DFT results

1. C₃₀H₃₄Co₂N₄O₈ (#2): r2SCAN+rVV10 conventional cell volume (Z = 1) 688.7 Å³
2. pyroxene MnCaGe₂O₆: PBE+U conventional cell volume (40 atoms) 516.8 Å³, volume per atom 12.92 Å³
3. GaEuGe (#164): DFT (r2SCAN) conventional cell volume 139.3 Å³, number of atoms in the cell 6
4. cubic antiperovskite potassium auride oxide: DFT (PBEsol) conventional cell volume (5 atoms) 141.0 Å³